Calculated properties

With DFT-r2SCAN, we obtain for Al1 Pd5 Pt6 (Immm) a palladium 4d occupation number per atom of 9.2, an E<sub>F</sub>-referenced center of mass of the occupied Pd 4d partial DOS of -2.84 eV, a platinum 5d occupation number per atom of 9.0, an E<sub>F</sub>-referenced center of mass of the occupied Pt 5d partial DOS of -3.20 eV, an aluminum 3p occupation number per atom of 2.1 and an E<sub>F</sub>-referenced center of mass of the occupied Al 3p partial DOS of -4.68 eV.